Calculated properties

We ran r²SCAN on Ba6IrAu2 in Pnnm and found that its total DOS at the Fermi energy calculated with SOC is 0.57 per eV per atom.
When Mn4Pt15Al in P4/mmm is calculated with r²SCAN, the total DOS at the Fermi energy calculated with SOC is 0.73 per eV per atom and the binding energy per atom relative to free atoms (SOC included) is 5.22 eV per atom.
When In2Sn2S3 in C2/c is calculated with r2SCAN+rVV10, the total DOS at the Fermi energy calculated with SOC is 0.03 per eV per atom.
When PtGe4 in P4/nbm is calculated with r²SCAN, the total DOS at the Fermi energy calculated with SOC is 0.36 per eV per atom.
We ran r²SCAN on L12 MgPt3 and found that its total DOS at the Fermi energy calculated with SOC is 0.98 per eV per atom and its binding energy per atom relative to free atoms (SOC included) is 4.88 eV per atom.
We ran r²SCAN on Sr2Zn3AlSn4 in P-4m2 and found that its total DOS at the Fermi energy calculated with SOC is 0.19 per eV per atom.
When Pd5Pt4 in I4/mmm is calculated with r²SCAN, the total DOS at the Fermi energy calculated with SOC is 1.34 per eV per atom.
We ran r²SCAN on Na3Pa2ZrSe6 in C2/m and found that its total DOS at the Fermi energy calculated with SOC is 0.41 per eV per atom.
When LaIr3Pd2 in P6/mmm is calculated with r²SCAN, the total DOS at the Fermi energy calculated with SOC is 0.77 per eV per atom.
We ran r²SCAN on BaPd2AuP in P4/nmm and found that its total DOS at the Fermi energy calculated with SOC is 0.57 per eV per atom.
When Ba4SbTeI2 in P2/m is calculated with r2SCAN+rVV10, the total DOS at the Fermi energy calculated with SOC is 0.31 per eV per atom.
When Sc4AuGaO in Cmcm is calculated with r²SCAN, the total DOS at the Fermi energy calculated with SOC is 0.30 per eV per atom.